| crystal | space group | system | functional | result |
|---|---|---|---|---|
| NbRuB(311) slab | Pmma, orthorhombic | terminated by RuB over 2 B | DFT-r2SCAN | out-of-plane displacement of outer boron atoms (positive away from the slab centre) -0.10 Å; out-of-plane displacement of outer ruthenium atoms (positive away from the slab centre) -0.24 Å |
| Y2Ni3AgSn4 | P-4m2 | - | DFT-r2SCAN | interband ε_2 at 0.5 eV 41; interband ε_2 at 0.75 eV 35; interband ε_2 at 1 eV 24; interband ε_2 at 1.25 eV 17; interband ε_2 at 1.5 eV 16; interband ε_2 at 2 eV 12 |